* Hf-Zr-Ag compound HfZr2Ag, (110)-oriented slab, about 9 Å thick, with Nb for the outermost Zr: PBEsol+DMFT electronic specific heat coefficient Cel/T 16.956 mJ/(mol K²)
* Sr2AgAu6Si (C2/m): r2SCAN meta-GGA E above hull 103 meV/atom, cohesive energy per atom 3.62 eV/atom, Fermi-level density of states 0.36 per eV per atom, bare electronic specific heat coefficient γ 8.5 mJ/(mol K²), theoretical density 10.66 g/cc, formation enthalpy with spin-orbit coupling -0.460 eV/atom
* MnAlGe (Pnma): r2SCAN meta-GGA constant-volume heat capacity (Cv, 50 K) 15.3 J/(mol K), constant-volume heat capacity (Cv, 100 K) 42.0 J/(mol K), constant-volume heat capacity (Cv, 200 K) 63.0 J/(mol K), constant-volume heat capacity (Cv, 298 K) 69.0 J/(mol K), constant-volume heat capacity (Cv, 600 K) 73.2 J/(mol K), constant-volume heat capacity (Cv, 1000 K) 74.4 J/(mol K)
* Hf-Au-Zn compound HfAuZn4 (No. 191): r2SCAN meta-GGA E above hull 28 meV/atom, cohesive energy per atom 2.85 eV/atom, Fermi-level density of states 0.35 per eV per atom, bare electronic specific heat coefficient γ 4.92 mJ/(mol K²), theoretical density 11.19 g/cc, formation enthalpy with spin-orbit coupling -0.247 eV/atom
* MoS7SeTa3 (No. 160): r2SCAN+rVV10 E above hull 6 meV/atom, cohesive energy per atom 5.72 eV/atom, Fermi-level density of states 0.47 per eV per atom, bare electronic specific heat coefficient γ 13.3 mJ/(mol K²), theoretical density 6.69 g/cc, formation enthalpy with spin-orbit coupling -1.116 eV/atom
* Ca-Zn-Sn compound Ca12Zn6Sn (No. 204): r2SCAN meta-GGA E above hull 22 meV/atom, cohesive energy per atom 2.21 eV/atom, Fermi-level density of states 0.51 per eV per atom, bare electronic specific heat coefficient γ 22.8 mJ/(mol K²), theoretical density 2.90 g/cc, formation enthalpy with spin-orbit coupling -0.260 eV/atom
* trinickel silicide (Ni3Si) (No. 221): PBEsol+DMFT electronic specific heat coefficient Cel/T 7.112 mJ/(mol K²)
* Ce3NiPb2Pt2Sn (No. 38): r2SCAN meta-GGA E above hull 0.0 meV/atom, cohesive energy per atom 4.97 eV/atom, Fermi-level density of states 0.58 per eV per atom, bare electronic specific heat coefficient γ 12.24 mJ/(mol K²), theoretical density 11.09 g/cc, formation enthalpy with spin-orbit coupling -0.857 eV/atom